DFT results

With HSE06 with spin–orbit coupling, we obtain for hole carriers in monoclinic bismuth disulfide (BiS2) in #12 a thermopower at room temperature for a doping level of 1e+18 cm⁻³ of 514 uV/K, a thermopower at room temperature for a doping level of 1e+19 cm⁻³ of 322 uV/K, a thermopower at room temperature for a doping level of 1e+20 cm⁻³ of 162 uV/K and a thermopower at room temperature for a doping level of 1e+21 cm⁻³ of 50 uV/K.
Calculations on mobile electrons in monoclinic tin(II) iodide (SnI2) in #12 with HSE06 with spin–orbit coupling yield a thermopower at room temperature for a doping level of 1e+18 cm⁻³ of -391 uV/K, a thermopower at room temperature for a doping level of 1e+19 cm⁻³ of -204 uV/K, a thermopower at room temperature for a doping level of 1e+20 cm⁻³ of -90 uV/K and a thermopower at room temperature for a doping level of 1e+21 cm⁻³ of -31 uV/K.
Calculations on hole carriers in orthorhombic BeF4H4LiN in #33 with r2SCAN with spin–orbit coupling (remark: The holes are so heavy that they may hop rather than move in bands, which the calculation assumes) yield a thermopower at room temperature for a doping level of 1e+18 cm⁻³ of 796 uV/K, a thermopower at room temperature for a doping level of 1e+19 cm⁻³ of 598 uV/K, a thermopower at room temperature for a doping level of 1e+20 cm⁻³ of 400 uV/K and a thermopower at room temperature for a doping level of 1e+21 cm⁻³ of 203 uV/K.
With r2SCAN with spin–orbit coupling, we obtain for mobile electrons in cubic lead fluoride (PbF2) in #225 a thermopower at room temperature for a doping level of 1e+18 cm⁻³ of -605 uV/K, a thermopower at room temperature for a doping level of 1e+19 cm⁻³ of -407 uV/K, a thermopower at room temperature for a doping level of 1e+20 cm⁻³ of -214 uV/K and a thermopower at room temperature for a doping level of 1e+21 cm⁻³ of -65 uV/K.
With HSE06 with spin–orbit coupling, we obtain for hole carriers in rock-salt strontium sulfide a thermopower at room temperature for a doping level of 1e+18 cm⁻³ of 534 uV/K, a thermopower at room temperature for a doping level of 1e+19 cm⁻³ of 338 uV/K, a thermopower at room temperature for a doping level of 1e+20 cm⁻³ of 163 uV/K and a thermopower at room temperature for a doping level of 1e+21 cm⁻³ of 64 uV/K.
With HSE06 with spin–orbit coupling, we obtain for mobile electrons in zircon (ZrSiO4) a thermopower at room temperature for a doping level of 1e+18 cm⁻³ of -770 uV/K, a thermopower at room temperature for a doping level of 1e+19 cm⁻³ of -572 uV/K, a thermopower at room temperature for a doping level of 1e+20 cm⁻³ of -374 uV/K and a thermopower at room temperature for a doping level of 1e+21 cm⁻³ of -179 uV/K.
With r2SCAN with spin–orbit coupling, we obtain for mobile electrons in hexagonal AuGeNd in #186 (remark: The undoped crystal's own electrons and holes change the coefficient by 10 μV/K or more up to 10²¹ per cm³ at 300 K, up to 10²¹ at 600 K and up to 10²¹ at 900 K, and the second set's often at heavier doping and lower temperature too. Those values hang on the overlap, and on giving electrons and holes the same relaxation time. r2SCAN can close a real gap) a thermopower at room temperature for a doping level of 1e+18 cm⁻³ of -9 uV/K, a thermopower at room temperature for a doping level of 1e+19 cm⁻³ of -9 uV/K, a thermopower at room temperature for a doping level of 1e+20 cm⁻³ of -10 uV/K and a thermopower at room temperature for a doping level of 1e+21 cm⁻³ of -13 uV/K.
Calculations on mobile electrons in hexagonal barium oxide (BaO) in #194 with HSE06 with spin–orbit coupling yield a thermopower at room temperature for a doping level of 1e+18 cm⁻³ of -383 uV/K, a thermopower at room temperature for a doping level of 1e+19 cm⁻³ of -195 uV/K, a thermopower at room temperature for a doping level of 1e+20 cm⁻³ of -72 uV/K and a thermopower at room temperature for a doping level of 1e+21 cm⁻³ of -33 uV/K.
Calculations on mobile electrons in triclinic Ag2BaSSe3Ti in #1 with HSE06 with spin–orbit coupling yield a thermopower at room temperature for a doping level of 1e+18 cm⁻³ of -595 uV/K, a thermopower at room temperature for a doping level of 1e+19 cm⁻³ of -397 uV/K, a thermopower at room temperature for a doping level of 1e+20 cm⁻³ of -207 uV/K and a thermopower at room temperature for a doping level of 1e+21 cm⁻³ of -79 uV/K.
Calculations on mobile electrons in chalcopyrite zinc tin arsenide with HSE06 with spin–orbit coupling yield a thermopower at room temperature for a doping level of 1e+18 cm⁻³ of -132 uV/K and a thermopower at room temperature for a doping level of 1e+19 cm⁻³ of -41 uV/K.
With HSE06 with spin–orbit coupling, we obtain for holes in YNiBC in P4/nmm a thermopower at room temperature for a doping level of 1e+18 cm⁻³ of -3 uV/K, a thermopower at room temperature for a doping level of 1e+19 cm⁻³ of -3 uV/K, a thermopower at room temperature for a doping level of 1e+20 cm⁻³ of -3 uV/K and a thermopower at room temperature for a doping level of 1e+21 cm⁻³ of -3 uV/K.
With HSE06 with spin–orbit coupling, we obtain for holes in Cs2HgF4 in I4/mmm a thermopower at room temperature for a doping level of 1e+18 cm⁻³ of 573 uV/K, a thermopower at room temperature for a doping level of 1e+19 cm⁻³ of 376 uV/K, a thermopower at room temperature for a doping level of 1e+20 cm⁻³ of 190 uV/K and a thermopower at room temperature for a doping level of 1e+21 cm⁻³ of 123 uV/K.
Calculations on hole carriers in monoclinic Ag2S3Si in #9 with r2SCAN with spin–orbit coupling yield a thermopower at room temperature for a doping level of 1e+18 cm⁻³ of 704 uV/K, a thermopower at room temperature for a doping level of 1e+19 cm⁻³ of 506 uV/K, a thermopower at room temperature for a doping level of 1e+20 cm⁻³ of 312 uV/K and a thermopower at room temperature for a doping level of 1e+21 cm⁻³ of 136 uV/K.
Calculations on mobile electrons in trigonal Ag2Ba3P4Zn2 in #164 with r2SCAN with spin–orbit coupling (remark: The undoped crystal's own electrons and holes change the coefficient by 10 μV/K or more up to 10²⁰ per cm³ at 300 K, up to 10²⁰ at 600 K and up to 10²⁰ at 900 K, and the second set's often at heavier doping and lower temperature too. Those values, of which some even have their sign reversed, hang on the overlap, and on giving electrons and holes the same relaxation time. r2SCAN can close a real gap) yield a thermopower at room temperature for a doping level of 1e+21 cm⁻³ of -38 uV/K.
With r2SCAN with spin–orbit coupling, we obtain for hole carriers in cubic Hg4Pt in #229 (remark: The undoped crystal's own electrons and holes change the coefficient by 10 μV/K or more up to 10²¹ per cm³ at 300 K, up to 10²¹ at 600 K and up to 10²¹ at 900 K, and the second set's often at heavier doping and lower temperature too. Those values hang on the overlap, and on giving electrons and holes the same relaxation time. HSE06 gives these bands no gap) a thermopower at room temperature for a doping level of 1e+18 cm⁻³ of 18 uV/K, a thermopower at room temperature for a doping level of 1e+19 cm⁻³ of 18 uV/K, a thermopower at room temperature for a doping level of 1e+20 cm⁻³ of 18 uV/K and a thermopower at room temperature for a doping level of 1e+21 cm⁻³ of 12 uV/K.
With HSE06 with spin–orbit coupling, we obtain for mobile electrons in tetragonal Ag2BeSe4Sn in #82 a thermopower at room temperature for a doping level of 1e+18 cm⁻³ of -253 uV/K, a thermopower at room temperature for a doping level of 1e+19 cm⁻³ of -96 uV/K and a thermopower at room temperature for a doping level of 1e+20 cm⁻³ of -29 uV/K.
Calculations on mobile electrons in tetragonal copper selenophosphate (Cu3PSe4) in #121 with HSE06 with spin–orbit coupling yield a thermopower at room temperature for a doping level of 1e+18 cm⁻³ of -442 uV/K, a thermopower at room temperature for a doping level of 1e+19 cm⁻³ of -251 uV/K, a thermopower at room temperature for a doping level of 1e+20 cm⁻³ of -97 uV/K and a thermopower at room temperature for a doping level of 1e+21 cm⁻³ of -29 uV/K.
Calculations on holes in BiPtSbO6 in P-31c with HSE06 with spin–orbit coupling yield a thermopower at room temperature for a doping level of 1e+18 cm⁻³ of 669 uV/K, a thermopower at room temperature for a doping level of 1e+19 cm⁻³ of 471 uV/K, a thermopower at room temperature for a doping level of 1e+20 cm⁻³ of 275 uV/K and a thermopower at room temperature for a doping level of 1e+21 cm⁻³ of 90 uV/K.
With HSE06 with spin–orbit coupling, we obtain for holes in CaVF7 in P21/m (remark: The holes are so heavy that they may hop rather than move in bands, which the calculation assumes) a thermopower at room temperature for a doping level of 1e+18 cm⁻³ of 782 uV/K, a thermopower at room temperature for a doping level of 1e+19 cm⁻³ of 584 uV/K, a thermopower at room temperature for a doping level of 1e+20 cm⁻³ of 386 uV/K and a thermopower at room temperature for a doping level of 1e+21 cm⁻³ of 193 uV/K.
Calculations on mobile electrons in tetragonal Hf2Pt4Sb4Zr in #121 with r2SCAN with spin–orbit coupling (remark: The undoped crystal's own electrons and holes change the coefficient by 10 μV/K or more up to 10¹⁸ per cm³ at 900 K, and the second set's often at heavier doping and lower temperature too. Those values hang on the gap, and on giving electrons and holes the same relaxation time. HSE06 gives these bands a gap of 1.33 eV) yield a thermopower at room temperature for a doping level of 1e+18 cm⁻³ of -491 uV/K, a thermopower at room temperature for a doping level of 1e+19 cm⁻³ of -301 uV/K, a thermopower at room temperature for a doping level of 1e+20 cm⁻³ of -163 uV/K and a thermopower at room temperature for a doping level of 1e+21 cm⁻³ of -77 uV/K.
With r2SCAN with spin–orbit coupling, we obtain for mobile electrons in rhombohedral KP3Zn4 in #166 (remark: The undoped crystal's own electrons and holes change the coefficient by 10 μV/K or more up to 10¹⁸ per cm³ at 600 K and up to 10¹⁹ at 900 K, and the second set's often at heavier doping and lower temperature too. Those values hang on the gap, and on giving electrons and holes the same relaxation time. r2SCAN usually makes a gap too narrow. HSE06 gives these bands a gap of 1.17 eV) a thermopower at room temperature for a doping level of 1e+18 cm⁻³ of -594 uV/K, a thermopower at room temperature for a doping level of 1e+19 cm⁻³ of -396 uV/K, a thermopower at room temperature for a doping level of 1e+20 cm⁻³ of -203 uV/K and a thermopower at room temperature for a doping level of 1e+21 cm⁻³ of -38 uV/K.
With HSE06 with spin–orbit coupling, we obtain for hole carriers in monoclinic antimony trisulfide (Sb2S3) in #12 a thermopower at room temperature for a doping level of 1e+18 cm⁻³ of 626 uV/K, a thermopower at room temperature for a doping level of 1e+19 cm⁻³ of 429 uV/K, a thermopower at room temperature for a doping level of 1e+20 cm⁻³ of 238 uV/K and a thermopower at room temperature for a doping level of 1e+21 cm⁻³ of 65 uV/K.
Calculations on mobile electrons in monoclinic Ag2CdSe3SiTe in #8 with r2SCAN with spin–orbit coupling (remark: The undoped crystal's own electrons and holes change the coefficient by 10 μV/K or more up to 10¹⁸ per cm³ at 900 K, and the second set's often at heavier doping and lower temperature too. Those values hang on the gap, and on giving electrons and holes the same relaxation time. r2SCAN usually makes a gap too narrow. HSE06 gives these bands a gap of 1.20 eV) yield a thermopower at room temperature for a doping level of 1e+18 cm⁻³ of -228 uV/K, a thermopower at room temperature for a doping level of 1e+19 cm⁻³ of -81 uV/K and a thermopower at room temperature for a doping level of 1e+20 cm⁻³ of -24 uV/K.
With HSE06 with spin–orbit coupling, we obtain for electrons in BaAl2Si3O4N4 in Cmc21 a thermopower at room temperature for a doping level of 1e+18 cm⁻³ of -419 uV/K, a thermopower at room temperature for a doping level of 1e+19 cm⁻³ of -227 uV/K and a thermopower at room temperature for a doping level of 1e+20 cm⁻³ of -76 uV/K.